First-principles data

Task: estimate the r²SCAN+rVV10 with HSE06 band edges result for Mg on Al's site in LiAlTe2 (I-42d) (in the growth that favours it most) (remark: further charges may be stable).
Answer: defect formation energy at mid-gap 0.05 eV

Task: estimate the r²SCAN with HSE06 band edges result for a P-on-Ga antisite defect in ordered Ga0.5Al0.5P (R3m, No. 160) (in the growth that favours it most).
Answer: defect formation energy at mid-gap 1.85 eV

Task: estimate the r²SCAN+rVV10 with HSE06 band edges result for a Cr substitutional on Nb in NbAg3Se2S2 (Cmm2, No. 35) (in the growth that favours it most) (remark: further charges may be stable).
Answer: defect formation energy at mid-gap 1.41 eV

Q: What does r²SCAN with HSE06 band edges give for Hg vacancy in Cu2HgSiTeS3 (Cm) (in the growth that favours it most) (remark: further charges may be stable)?
A: The defect formation energy at mid-gap is 0.51 eV.

Task: estimate the r²SCAN+rVV10 with HSE06 band edges result for Ag on Nb's site in Rb2AgNbS4 (Fddd) (in the growth that favours it most).
Answer: defect formation energy at mid-gap 2.07 eV

Task: estimate the r²SCAN+rVV10 with HSE06 band edges result for a vacancy on the Ba sublattice in Al3Ba3As5 (R-3c, No. 167) (site 12c at 0 0 0.1, in the growth that favours it most).
Answer: defect formation energy at mid-gap 0.52 eV

Task: estimate the r²SCAN with HSE06 band edges result for N on O's site in monoclinic GaAlO3 (C2/m) (site 4i at 0.5 0 0.24, in the growth that favours it most).
Answer: defect formation energy at mid-gap 2.19 eV

Task: estimate the r²SCAN+rVV10 with HSE06 band edges result for a Mg substitutional on Dy in DyNa3Cl6 (P21/c, No. 14) (in the growth that favours it most).
Answer: defect formation energy at mid-gap -0.18 eV

Q: What does r²SCAN+rVV10 with HSE06 band edges give for a Se-on-Cd antisite defect in ordered CdTe0.25Se0.75 (R3m, No. 160) (site 3a at 0 0 0.49, in the growth that favours it most) (remark: further charges may be stable)?
A: The defect formation energy at mid-gap is 2.27 eV.

Q: What does r²SCAN+rVV10 with HSE06 band edges give for an interstitial H atom in beta-vanadium(V) oxide (in equilibrium with the phases into which the crystal would decompose) (remark: further charges may be stable)?
A: The defect formation energy at mid-gap is -0.61 eV.

Q: What does r²SCAN with HSE06 band edges give for an Er substitutional on Y in Zn3YN3 (P63/mmc, No. 194) (in equilibrium with the phases into which the crystal would decompose)?
A: The defect formation energy at mid-gap is 0.04 eV.

Q: What does r²SCAN+rVV10 with HSE06 band edges give for a Sb substitutional on Bi in BiPdLa (F-43m, No. 216) (in the growth that favours it most)?
A: The defect formation energy at mid-gap is 0.07 eV.